First-principles data

ordered ZnSn$_{0.5}$Si$_{0.5}$O$_{3}$ [R3]; r2SCAN meta-GGA; cell volume (hexagonal axes, 30 atoms): 295.1 Å³
HfWN$_{2}$ [P$\bar{6}$m2]; PET-OMAD-S (machine-learned potential); cell volume: 49.43 Å³; number of formula units Z: 1; volume per atom: 12.36 Å³
Zn$_{3}$SSe$_{2}$ [Cmc2$_{1}$]; DFT (PBEsol); cell volume (24 atoms): 510.3 Å³
BaMgNi2 [Pmma]; r2SCAN meta-GGA; cell volume: 176.1 Å³; number of formula units Z: 2
La$_{2}$Ag$_{2}$O$_{5}$ [C2/m]; DFT (PBEsol); cell volume (18 atoms): 266.7 Å³
CdGaS$_{2}$Cl [P3m1]; vdW-DF-cx; cell volume (5 atoms): 111.4 Å³; volume per atom: 22.28 Å³
NaLi$_{2}$PBr$_{6}$ [R$\bar{3}$]; HSE06 hybrid DFT; cell volume (hexagonal axes): 802.0 Å³; number of atoms in the cell: 30; volume per atom: 26.73 Å³
MoZrN$_{2}$ [P4/nmm]; r2SCAN meta-GGA; cell volume (Z = 2): 88.32 Å³
SnSi$_{5}$C$_{6}$ [R3]; DFT (PBEsol); cell volume (hexagonal axes): 401.8 Å³; number of formula units Z: 3
Be [Im$\bar{3}$m]; r2SCAN meta-GGA; cell volume (2 atoms): 15.62 Å³
C14 Laves phase TiFe$_{2}$; DFT (PBEsol) (remark: doubtful); cell volume: 141.9 Å³; number of formula units Z: 4
plattnerite (PbO$_{2}$); PET-OMat-S (machine-learned potential); cell volume (Z = 2): 89.10 Å³
Y$_{2}$RuP [Amm2]; HSE06 hybrid DFT; cell volume (8 atoms): 166.0 Å³; volume per atom: 20.74 Å³
ZrTiSiGe [Pm]; PET-OMAD-S (machine-learned potential); cell volume: 131.9 Å³; number of formula units Z: 2
TaRh$_{2}$ [P6$_{3}$/mmc]; r2SCAN+SOC; cell volume: 90.56 Å³; number of atoms in the cell: 6
RbKSe [P$\bar{6}$2m]; r2SCAN+rVV10; cell volume: 324.7 Å³; number of formula units Z: 3
β′-NbRu; DFT (PBE); cell volume: 32.24 Å³; number of atoms in the cell: 2; volume per atom: 16.12 Å³
V$_{2}$SiO$_{4}$ [Fd$\bar{3}$m]; r2SCAN+U; cell volume: 559.4 Å³; number of atoms in the cell: 56
ordered Sn$_{0.5}$Si$_{0.5}$C [P$\bar{4}$m2]; MACE-MPA-0 (machine-learned potential); cell volume: 53.16 Å³; number of atoms in the cell: 4
Tl$_{2}$SnHg$_{2}$Te$_{4}$ [C2/m]; HISS+SOC; cell volume: 599.3 Å³; number of atoms in the cell: 18; volume per atom: 33.29 Å³
Co3Ni3Sn2 [R3m]; DFT (PBEsol); cell volume (hexagonal axes, 24 atoms): 300.8 Å³; volume per atom: 12.53 Å³
Sr2RuCdO6 [C2/m]; r2SCAN meta-GGA; cell volume: 268.7 Å³; number of atoms in the cell: 20
Ni$_{5}$AlSe$_{2}$ [I4/mmm]; rVV10; cell volume (Z = 2): 240.3 Å³
Sr4Ni3P [Pmm2]; r2SCAN meta-GGA; cell volume: 206.4 Å³; number of formula units Z: 1
Rh$_{18}$Zn$_{10}$SnB$_{8}$ [P4/mbm]; r2SCAN meta-GGA; cell volume (Z = 2): 911.7 Å³
Ca2SnSe3 [Immm]; PET-OMAD-S (machine-learned potential); cell volume: 310.6 Å³; number of formula units Z: 2; volume per atom: 25.88 Å³
Li$_{5}$Cr$_{2}$V$_{3}$O$_{10}$ [P$\bar{1}$]; r2SCAN+U; cell volume: 176.8 Å³; number of formula units Z: 1
Mn$_{3}$Co$_{4}$Ga [R$\bar{3}$m]; r2SCAN meta-GGA; cell volume (hexagonal axes, 24 atoms): 282.0 Å³
ordered W$_{0.375}$Mo$_{0.625}$ [Fmmm]; EAM (force field); cell volume: 505.9 Å³; number of atoms in the cell: 32; volume per atom: 15.81 Å³
Ti$_{6}$Zn$_{2}$C [P4/mmm]; optPBE-vdW; cell volume (Z = 1): 138.4 Å³
Os$_{2}$B$_{3}$ [P6$_{3}$/mmc]; r2SCAN meta-GGA; cell volume: 95.60 Å³; number of formula units Z: 2; volume per atom: 9.560 Å³
Cu$_{2}$InSn [Amm2]; r2SCAN meta-GGA; cell volume (8 atoms): 142.4 Å³